Simulation summary

[r²SCAN] NiLaCd2 (Cmcm): cell volume = 346.7 Å³, number of formula units Z = 4, volume per atom = 21.67 Å³
[HSE] Ti6RuGa2 (P-62m): cell volume = 146.0 Å³, number of atoms in the cell = 9
[r²SCAN] GdPt2AlSi (P4/nmm): cell volume = 178.6 Å³, number of formula units Z = 2
[GGA-PBEsol] MgLiH3 (R3c): cell volume (hexagonal axes, Z = 6) = 275.9 Å³
[LDA] Cu3PS4 (P-43m): cell volume (Z = 1) = 131.1 Å³
[MACE-MPA-0 (machine-learned potential)] InCuCo2 (P4/mmm) (remark: doubtful: it relaxed to a cell whose proportions differ from the given one's by over 8%): cell volume (Z = 1) = 54.14 Å³, volume per atom = 13.53 Å³
[GGA-PBE] Pb2Sn2SeS3 (P4/mmm): cell volume = 214.2 Å³, number of atoms in the cell = 8, volume per atom = 26.77 Å³
[EAM (force field)] Pt (Im-3m): cell volume = 30.19 Å³, number of atoms in the cell = 2
[r²SCAN] K5TlP2S (Imm2): cell volume = 677.3 Å³, number of atoms in the cell = 18
[r²SCAN+U+rVV10] MnH2I4 (P-1): cell volume (7 atoms) = 209.5 Å³
[r²SCAN] Sc4GeO8 (C2/m): cell volume (Z = 2) = 310.2 Å³
[GGA-PBE] CoPtPdMn (P4mm): cell volume (Z = 1) = 55.76 Å³
[r²SCAN] Zr12AlGaO2 (R-3): cell volume (hexagonal axes) = 947.9 Å³, number of atoms in the cell = 48, volume per atom = 19.75 Å³
[GGA-PBEsol] wurtzite ZnTe (P63mc): cell volume (Z = 2) = 111.3 Å³
[SevenNet-l3i5 (machine-learned potential)] CuPbSrO2F2 (Cmcm): cell volume (28 atoms) = 424.8 Å³
[r²SCAN] Cu2MgSc (P4/mmm): cell volume (4 atoms) = 64.92 Å³
[GGA-PBEsol] Al3CuAu2Y3 (P-62m): cell volume (Z = 1) = 177.8 Å³
[GFN1-xTB (tight binding)] Al3InNAs3 (P3m1): cell volume = 161.1 Å³, number of formula units Z = 1
[SCAN+rVV10] ScRbF2Cl2 (P4/mmm): cell volume (Z = 1) = 136.9 Å³
[PET-MAD-S 1.6 (machine-learned potential)] RbSnP (R3m): cell volume (hexagonal axes) = 283.1 Å³, number of atoms in the cell = 9
[SCAN] Cr2WTaP4 (Amm2): cell volume (16 atoms) = 216.0 Å³, volume per atom = 13.50 Å³
[GGA-PBEsol] Ag: cell volume (4 atoms) = 66.49 Å³
[HSEsol] BaRu3Cu2 (P6/mmm): cell volume = 99.80 Å³, number of formula units Z = 1
[vdW-DF-cx] TaYGe (P4/nmm): cell volume = 123.5 Å³, number of formula units Z = 2
[r²SCAN] TiPtAl2 (P4/mmm): cell volume = 60.88 Å³, number of atoms in the cell = 4, volume per atom = 15.22 Å³
[PET-MAD-S 1.6 (machine-learned potential)] ZrK2F6 (C2/c): cell volume = 515.0 Å³, number of atoms in the cell = 36
[r²SCAN] SrMn2P2 (Fmmm) (remark: doubtful): cell volume = 347.1 Å³, number of formula units Z = 4, volume per atom = 17.35 Å³
[r²SCAN] orthorhombic TiGd2O5: cell volume (Z = 4) = 445.1 Å³
[r²SCAN] ZnMg3S4 (Pmn21): cell volume = 350.4 Å³, number of formula units Z = 2
[LDA] ZrHfSrBaO6 (Pmmm): cell volume = 139.2 Å³, number of formula units Z = 1
[r²SCAN] Zr5Se4 (I4/m): cell volume (Z = 2) = 400.1 Å³, volume per atom = 22.23 Å³
[optB86b-vdW] rock-salt LaP (Fm-3m): cell volume (8 atoms) = 217.9 Å³